Q: What does r2SCAN+rVV10 give for tantalum monoboride (010) (Cmcm) with a PtSb(10-11) (P6₃/mmc) overlayer?
A: The work of interfacial separation is 4.43 J/m2, the shortest distance across the interface is 2.27 Å and the ΔΦ (PtSb relative to TaB) is 0.576 eV.

Q: What does r2SCAN give for the Zr-Co compound Zr₁₃Co₂ (P-1)?
A: The bulk modulus B is 96 GPa.